Computed values

When p-type conduction in CdC10N2H8I2 (#65) is calculated with HSE06 + spin-orbit coupling, the Seebeck coefficient at 300 K (doping 1e+18 per cm³) is 604 μV/K, the Seebeck coefficient at 300 K (doping 1e+19 per cm³) is 406 μV/K, the Seebeck coefficient at 300 K (doping 1e+20 per cm³) is 210 μV/K and the Seebeck coefficient at 300 K (doping 1e+21 per cm³) is 15 μV/K.

When holes in Mg2TaN3 (C2/m) is calculated with r²SCAN + spin-orbit coupling, the Seebeck coefficient at 300 K (doping 1e+18 per cm³) is 489 μV/K, the Seebeck coefficient at 300 K (doping 1e+19 per cm³) is 298 μV/K, the Seebeck coefficient at 300 K (doping 1e+20 per cm³) is 155 μV/K and the Seebeck coefficient at 300 K (doping 1e+21 per cm³) is 77 μV/K.

We ran r²SCAN + spin-orbit coupling on free carriers (electrons) in barium yttrium oxide (BaY2O4) (#63) and found that its Seebeck coefficient at 300 K (doping 1e+18 per cm³) is -441 μV/K, its Seebeck coefficient at 300 K (doping 1e+19 per cm³) is -248 μV/K and its Seebeck coefficient at 300 K (doping 1e+20 per cm³) is -89 μV/K.

When holes in Zn2Te3O8 (C2/c) is calculated with r²SCAN + spin-orbit coupling (remark: The holes are so heavy that they may hop rather than move in bands, which the calculation assumes), the Seebeck coefficient at 300 K (doping 1e+18 per cm³) is 768 μV/K, the Seebeck coefficient at 300 K (doping 1e+19 per cm³) is 570 μV/K, the Seebeck coefficient at 300 K (doping 1e+20 per cm³) is 371 μV/K and the Seebeck coefficient at 300 K (doping 1e+21 per cm³) is 173 μV/K.

When free carriers (electrons) in Rb5SiO4(OH) (#12) is calculated with HSE06 + spin-orbit coupling, the Seebeck coefficient at 300 K (doping 1e+18 per cm³) is -394 μV/K, the Seebeck coefficient at 300 K (doping 1e+19 per cm³) is -204 μV/K and the Seebeck coefficient at 300 K (doping 1e+20 per cm³) is -64 μV/K.

When free carriers (electrons) in IrSbSe (#29) is calculated with r²SCAN + spin-orbit coupling (remark: The undoped crystal's own electrons and holes change the coefficient by 10 μV/K or more up to 10¹⁸ per cm³ at 900 K, and the second set's often at heavier doping and lower temperature too. Those values hang on the gap, and on giving electrons and holes the same relaxation time. r2SCAN usually makes a gap too narrow. HSE06 gives these bands a gap of 1.55 eV), the Seebeck coefficient at 300 K (doping 1e+18 per cm³) is -439 μV/K, the Seebeck coefficient at 300 K (doping 1e+19 per cm³) is -246 μV/K, the Seebeck coefficient at 300 K (doping 1e+20 per cm³) is -89 μV/K and the Seebeck coefficient at 300 K (doping 1e+21 per cm³) is -49 μV/K.

When holes in SrZrV2O8 (P-3m1) is calculated with HSE06 + spin-orbit coupling, the Seebeck coefficient at 300 K (doping 1e+18 per cm³) is 627 μV/K, the Seebeck coefficient at 300 K (doping 1e+19 per cm³) is 428 μV/K, the Seebeck coefficient at 300 K (doping 1e+20 per cm³) is 231 μV/K and the Seebeck coefficient at 300 K (doping 1e+21 per cm³) is 65 μV/K.

We ran r²SCAN + spin-orbit coupling on free carriers (electrons) in stillwellite-type strontium boroarsenate and found that its Seebeck coefficient at 300 K (doping 1e+18 per cm³) is -412 μV/K, its Seebeck coefficient at 300 K (doping 1e+19 per cm³) is -220 μV/K and its Seebeck coefficient at 300 K (doping 1e+20 per cm³) is -73 μV/K.

When free carriers (electrons) in yttrium indium oxide (YInO3) (#167) is calculated with HSE06 + spin-orbit coupling, the Seebeck coefficient at 300 K (doping 1e+18 per cm³) is -382 μV/K, the Seebeck coefficient at 300 K (doping 1e+19 per cm³) is -193 μV/K and the Seebeck coefficient at 300 K (doping 1e+20 per cm³) is -58 μV/K.

We ran r²SCAN + spin-orbit coupling on free carriers (electrons) in ordered Hg0.25Cd0.75Te (#115) (remark: The undoped crystal's own electrons and holes change the coefficient by 10 μV/K or more up to 10¹⁸ per cm³ at 900 K, and the second set's often at heavier doping and lower temperature too. Those values hang on the gap, and on giving electrons and holes the same relaxation time. r2SCAN usually makes a gap too narrow. HSE06 gives these bands a gap of 0.84 eV) and found that its Seebeck coefficient at 300 K (doping 1e+18 per cm³) is -149 μV/K and its Seebeck coefficient at 300 K (doping 1e+19 per cm³) is -49 μV/K.

When p-type conduction in ScNbIr2Sb2 (#31) is calculated with r²SCAN + spin-orbit coupling (remark: The undoped crystal's own electrons and holes change the coefficient by 10 μV/K or more up to 10¹⁸ per cm³ at 600 K and up to 10¹⁹ at 900 K, and the second set's often at heavier doping and lower temperature too. Those values, of which some even have their sign reversed, hang on the gap, and on giving electrons and holes the same relaxation time. HSE06 gives these bands a gap of 0.94 eV), the Seebeck coefficient at 300 K (doping 1e+18 per cm³) is 505 μV/K, the Seebeck coefficient at 300 K (doping 1e+19 per cm³) is 309 μV/K, the Seebeck coefficient at 300 K (doping 1e+20 per cm³) is 127 μV/K and the Seebeck coefficient at 300 K (doping 1e+21 per cm³) is 24 μV/K.

We ran r²SCAN + spin-orbit coupling on free carriers (electrons) in TaNiP (#62) (remark: The undoped crystal's own electrons and holes change the coefficient by 10 μV/K or more up to 10²⁰ per cm³ at 300 K, up to 10²¹ at 600 K and up to 10²¹ at 900 K, and the second set's often at heavier doping and lower temperature too. Those values, of which some even have their sign reversed, hang on the overlap, and on giving electrons and holes the same relaxation time. r2SCAN can close a real gap. HSE06 gives these bands no gap) and found that its Seebeck coefficient at 300 K (doping 1e+18 per cm³) is 23 μV/K, its Seebeck coefficient at 300 K (doping 1e+19 per cm³) is 22 μV/K, its Seebeck coefficient at 300 K (doping 1e+20 per cm³) is 13 μV/K and its Seebeck coefficient at 300 K (doping 1e+21 per cm³) is -44 μV/K.

When free carriers (electrons) in HgCdOSe (#29) is calculated with HSE06 + spin-orbit coupling, the Seebeck coefficient at 300 K (doping 1e+18 per cm³) is -127 μV/K and the Seebeck coefficient at 300 K (doping 1e+19 per cm³) is -47 μV/K.

We ran r²SCAN + spin-orbit coupling on electrons in CuAlS2 (P-4m2) and found that its Seebeck coefficient at 300 K (doping 1e+18 per cm³) is -328 μV/K, its Seebeck coefficient at 300 K (doping 1e+19 per cm³) is -152 μV/K, its Seebeck coefficient at 300 K (doping 1e+20 per cm³) is -82 μV/K and its Seebeck coefficient at 300 K (doping 1e+21 per cm³) is -39 μV/K.

When free carriers (electrons) in Ruddlesden–Popper NaPrTiO4 is calculated with r²SCAN + spin-orbit coupling, the Seebeck coefficient at 300 K (doping 1e+18 per cm³) is -566 μV/K, the Seebeck coefficient at 300 K (doping 1e+19 per cm³) is -368 μV/K, the Seebeck coefficient at 300 K (doping 1e+20 per cm³) is -171 μV/K and the Seebeck coefficient at 300 K (doping 1e+21 per cm³) is -28 μV/K.

When free carriers (electrons) in Ba3In2P4 (#15) is calculated with r²SCAN + spin-orbit coupling, the Seebeck coefficient at 300 K (doping 1e+18 per cm³) is -574 μV/K, the Seebeck coefficient at 300 K (doping 1e+19 per cm³) is -379 μV/K, the Seebeck coefficient at 300 K (doping 1e+20 per cm³) is -205 μV/K and the Seebeck coefficient at 300 K (doping 1e+21 per cm³) is -74 μV/K.